At the r2SCAN+rVV10 level, ordered Ge<sub>0.6875</sub>Si<sub>0.3125</sub> in Cm shows a theoretical widest gap in the density of states around E<sub>F</sub> of 0.690 eV and a theoretical E<sub>LUMO</sub> − E<sub>HOMO</sub> of 0.690 eV.
At the r2SCAN+rVV10 with HSE06 band edges level, a holmium dopant on a copper site in Cu2MgSiTe4 in I-42m (remark: further charges may be stable) shows a ZPL position for hole capture by a center of charge 0 of 0.87 eV, a Franck-Condon shift d<sub>FC</sub> for capture of a hole by a center of charge 0 of 0.32 eV, an average vibrational quantum for hole capture by a center of charge 0 of 18 meV, a HR factor S, lower limit (h⁺ capture, charge state 0) of 17.2, a classical energy barrier for hole capture by multiphonon emission at charge 0 of 0.25 eV and a PL band maximum ħω_max for radiative capture of a VBM hole in charge state 0 of 0.56 eV.
According to r2SCAN+rVV10, Sc<sub>2</sub>Te<sub>3</sub> in P-31c has an energy separation between the two highest valence bands of 0.00 eV.
According to r2SCAN with HSE06 band edges, a Si vacancy in CaAl<sub>2</sub>SiO<sub>6</sub> in Cc (remark: further charges may be stable) has an unpaired electron number in the q = +2 state of 0.00, an unpaired electron number in the q = +1 state of 1, an unpaired electron number in the q = 0 state of 2, an unpaired electron number in the q = -1 state of 1, an unpaired electron number in the q = -2 state of 2 and an unpaired electron number in the q = -3 state of 1.
According to r2SCAN+rVV10, the La<sub>2</sub>Zr<sub>2</sub>O<sub>7</sub> (110) [Fd-3m]/BN (110) [F-43m] interface has a work of separation per unit area of 1.06 J/m2, a shortest interfacial contact distance of 1.46 Å and a dipole-induced potential shift at the interface of -2.21 eV.
At the r²SCAN level, YWN<sub>3</sub>(100) surface in Ama2 (top layer YWN<sub>3</sub>, then YWN<sub>3</sub>) shows a surface energy per unit area of 1.51 J/m2.
At the r²SCAN level, NiRh<sub>3</sub>B<sub>2</sub> in C2/m shows a hyperbolic bandwidth of 0.00 eV and an average interband ε₂ between 800 and 2500 nm of 44.
At the Boltzmann equation in r2SCAN, with Hg's mass set to 112.4 level, Cu2HgSiSe3S in Cm (temperature: 300, mass of: Hg, mass: 112.4) shows a wave-like tunneling fraction of the lattice thermal conductivity at 300 K from the Boltzmann transport equation in r2SCAN with the mass of one element altered of 6.82 %, a r2SCAN BTE 4ph share of heat-carrying phonon scattering at T = 300 K with mass substitution on one element of 24.8 %, a mean free path Λ<sub>50</sub> at which the normalized cumulative κ<sub>lat</sub> reaches 0.5 (r²SCAN BTE, one element's mass modified, T = 300 K) of 75.3 nm, a κ<sub>L</sub> along a at 300 K (BTE, r2SCAN, one element's mass modified) of 1.85 W m-1 K-1, a κ<sub>l</sub>,b (300 K, BTE, r2SCAN, mass substitution on one element) of 1.81 W m-1 K-1 and a phonon thermal conductivity in the c direction at 300 K from the BTE with r2SCAN force constants and one element assigned a different mass of 1.51 W m-1 K-1.
At the r²SCAN level, a randomly mixed alloy of Ta<sub>5</sub>Si<sub>0.75</sub>Ga<sub>2.25</sub> in I4/mcm shows a mean nearest-neighbor Ta–Si bond distance of 2.68 Å, a mean nearest-neighbor Ta–Ga bond distance of 2.71 Å, a mean nearest-neighbor Si–Ga bond distance of 2.48 Å and an average Ga–Ga nearest-neighbor distance of 2.49 Å.
At the HSE level, SrTi<sub>4</sub>N<sub>6</sub> in Cmcm shows a theoretical bandgap energy of 1.16 eV.
At the r²SCAN level, La3PdGa5O14 in P321 shows a 4s orbital population per Ga atom (occupied states) of 0.5, a band center ε_4s − E<sub>VBM</sub> of occupied Ga states of -5.51 eV, a 4p orbital population per Ga atom (occupied states) of 0.7, a band center ε_4p − E<sub>VBM</sub> of occupied Ga states of -3.38 eV, a 2p orbital population per O atom (occupied states) of 4.9 and a band center ε_2p − E<sub>VBM</sub> of occupied O states of -2.32 eV.
At the r2SCAN with dielectric-dependent hybrid r2SCAN band edges level, a-SiO<sub>2</sub> on top of Si (111) (remark: the glass was annealed by switching bonds; doubtful; this method missed its lab check) shows a barrier from the valence band of Si to the conduction band of SiO<sub>2</sub> of 4.43 eV.